First-principles data

formula  space group  case  method  remark  result
HgCd2S2Se  I-4m2  -  DFT (r2SCAN)  -  directionally averaged hole effective mass (harmonic mean) 0.206 m0; G_VRH 15.59 GPa; E_Hill 42.86 GPa; C11 84.41 GPa; C12 35.89 GPa
LiLu2RuO6  C2/m  -  AK13  -  directionally averaged hole effective mass (harmonic mean) 2.115 m0; maximum spin magnetic moment on a single atom 2.119 μB
CsBe4As3  P4/mmm  -  DFT (PBEsol)  -  directionally averaged hole effective mass (harmonic mean) 0.245 m0; G_VRH 36.65 GPa; E_Hill 88.18 GPa; C11 132.6 GPa; C12 7.57 GPa
ordered Ga0.5Al0.5BN2  Pm  -  DFT (PBEsol)  -  directionally averaged hole effective mass (harmonic mean) 0.756 m0; G_VRH 173.2 GPa; E_Hill 426.7 GPa; Poisson's ratio (Voigt–Reuss–Hill average) 0.231; H_V (empirical estimate) 26.16 GPa
KCuBi2O2Se2  P-4m2  lattice fixed to that of AgCuBi2O2Se2  DFT (r2SCAN)  -  directionally averaged hole effective mass (harmonic mean) 0.667 m0
CuBiO2  C2/m  -  DFT (r2SCAN)  doubtful  directionally averaged hole effective mass (harmonic mean) 2.097 m0
Sb2STe2  R-3m  two-dimensional crystal, 1 monolayer  r2SCAN+D3(BJ)  -  directionally averaged hole effective mass (harmonic mean) 0.256 m0
CH3F  P21/c  -  rVV10  doubtful  directionally averaged hole effective mass (harmonic mean) 2.887 m0
SrCaMgP2  Cmc21  -  hybrid DFT (HSE06)  -  directionally averaged hole effective mass (harmonic mean) 0.481 m0
Li2RaSiSe4  I-42m  -  MS0  -  directionally averaged hole effective mass (harmonic mean) 0.895 m0
ordered Rb0.5K0.5C  P-1  -  DFT (PBEsol)  doubtful  directionally averaged hole effective mass (harmonic mean) 4.881 m0
Ag3AuS2  R32  -  DFT (r2SCAN)  -  directionally averaged hole effective mass (harmonic mean) 0.888 m0
Na2ScCl5  P4/mmm  -  WC  doubtful  directionally averaged hole effective mass (harmonic mean) 1.367 m0
ordered Si0.25Ge0.75S1.5Se0.5  P1  -  r2SCAN+D3(BJ)  -  directionally averaged hole effective mass (harmonic mean) 1.733 m0; highest Γ-point phonon frequency of the simulation cell 551.4 cm-1; Si2S3Se–Ge2S3Se mixing energy (Cm endmembers as reference) 2.791 meV/atom
BeHgCdS3  Imm2  -  DFT (r2SCAN)  -  directionally averaged hole effective mass (harmonic mean) 0.362 m0; median photon energy of the optical transitions 5.982 eV
Y2Se2Te  P-3m1  -  DFT (PBEsol)  -  directionally averaged hole effective mass (harmonic mean) 0.275 m0; G_VRH 17.93 GPa; E_Hill 48.79 GPa; C11 76.01 GPa; C12 53.17 GPa
AuGaSe2O8  C2/m  -  r2SCAN+D4  doubtful  directionally averaged hole effective mass (harmonic mean) 4.174 m0
Ba2MgS2Cl2  I4/mmm  -  MS1  -  directionally averaged hole effective mass (harmonic mean) 0.829 m0
La5YO9  P3m1  -  DFT (PBEsol)  doubtful  directionally averaged hole effective mass (harmonic mean) 5.553 m0
Cd3In2O6  R3m  -  r2SCAN+D3(BJ)-ATM  -  directionally averaged hole effective mass (harmonic mean) 0.638 m0
InAl4BP6  Cm  -  r2SCAN-L  -  directionally averaged hole effective mass (harmonic mean) 0.357 m0
Ag2MnZrSe4  Fmm2  -  optPBE-vdW  -  directionally averaged hole effective mass (harmonic mean) 0.824 m0; maximum spin magnetic moment on a single atom 4.169 μB
ordered Sn0.25Si0.625Ge0.125  Pm  -  DFT (r2SCAN)  doubtful: the gap is so narrow that the bands may be inverted  directionally averaged hole effective mass (harmonic mean) 0.150 m0
KBiF4  P4/mmm  -  DFT (PBEsol)  doubtful  directionally averaged hole effective mass (harmonic mean) 4.314 m0